Within HSE06 + spin-orbit coupling, Ti2Ni2AlSb [I-42d, #122] is found to have a σ_aa/τ at zero doping and T = 600 K of 0.010 ×10¹⁸ per Ω m s, a σ_aa/τ at zero doping and T = 900 K of 0.22 ×10¹⁸ per Ω m s, an intrinsic c-axis conductivity normalised by the relaxation time τ at 600 K of 0.0085 ×10¹⁸ per Ω m s and an intrinsic c-axis conductivity normalised by the relaxation time τ at 900 K of 0.19 ×10¹⁸ per Ω m s. ScHfN2 [P4/mmm, #123] was studied in r²SCAN, where its λ_dip (reflectance) equals 470 nm and its R_min at the reflectivity dip equals 1 %. Within r²SCAN, Rb2LiBrF6 [Pmmn, #59] is found to have an energy above the convex hull of 56 meV/atom, a cohesion energy of 3.16 eV atom⁻¹ and a density ρ of 3.74 g/cc. Within r²SCAN, Mg3Au4Al2 [C2/m, #12] (remark: metallic, and in good metals electrons carry most of the heat) is found to have a Pugh's ductility index (B/G) of 3.45, a speed of longitudinal sound waves of 3.71 km/s, a shear wave velocity of 1.70 km/s, an average speed of sound of 1.91 km/s, a Debye temperature θ_D of 217 K and a minimal lattice thermal conductivity (k_min) of 0.58 W m-1 K-1. As measured, ZrO2 (phase not stated) has a surface electron affinity of 2.4 eV. Within HSE06, a (112)-oriented surface of antipolar orthorhombic ZrO2 (outermost layer O, subsurface 2 O, from the bulk band edges) is found to have an E_vac − E_CBM of 2.61 eV. Within PBEsol, MnNi5Al [P4/mmm] (remark: not the ground state) is found to have a transverse sound velocity v_t of the polycrystalline aggregate of 2.897 km/s and a Debye temperature Θ_D from the average sound velocity of 425.3 K. CsKHg2Sb2 [P-3m1] was studied in r²SCAN+rVV10, where its reflectivity for light of wavelength 450 nm equals 44 %, its reflectivity for light of wavelength 550 nm equals 40 %, its reflectivity for light of wavelength 633 nm equals 37 % and its reflectivity for light of wavelength 650 nm equals 36 %. Within r²SCAN, HoTi2Al [I4/mmm, #139] is found to have a cell volume per atom of 20.7 Å³ per atom.